Calculated properties

C₁₆H₁₀Br₂O₃ (space group #2) by r2SCAN+rVV10 => unit-cell volume 730.4 Å³, number of atoms in the cell 62
LaNiSi₂ (space group #160) by r2SCAN+rVV10 => unit-cell volume (hexagonal axes) 222.2 Å³, number of formula units Z 3
ordered InTe₀.₅S₀.₅ (space group #69) by SevenNet-l3i5 (machine-learned potential) => unit-cell volume 981.0 Å³, number of atoms in the cell 32
Mg₂TiO₃(TeO₃) (space group #147) by r2SCAN+rVV10 => unit-cell volume (20 atoms) 248.4 Å³, volume per atom 12.42 Å³
Zn₃Ta₂O₈ (space group #15) by r2SCAN meta-GGA => unit-cell volume 636.5 Å³, number of formula units Z 4
Cu₂SiS₄ (space group #121) by DFT (PBEsol) => unit-cell volume 255.7 Å³, number of formula units Z 2, volume per atom 18.27 Å³
L12 TmIn₃ by PET-OMat (a learned potential that was trained on PBE), at its own relaxed structure and not DFT's => unit-cell volume (Z = 1) 99.28 Å³, volume per atom 24.82 Å³
CuSnBi (space group #216) by DFT (PBEsol) => unit-cell volume 284.6 Å³, number of formula units Z 4, volume per atom 23.72 Å³
Be₃Zn₃S₄Te₂ (space group #156) by r2SCAN meta-GGA => unit-cell volume 236.5 Å³, number of atoms in the cell 12
AuNi2 (space group I4/mmm) by HSE06 hybrid DFT (remark: doubtful: the cell isn't fully relaxed) => unit-cell volume 83.61 Å³, number of formula units Z 2, volume per atom 13.94 Å³
MgCdHgS₃ (space group #8) by DFT (PBEsol) => unit-cell volume 289.6 Å³, number of formula units Z 2
W (space group #223) by AM05 => unit-cell volume 125.2 Å³, number of atoms in the cell 8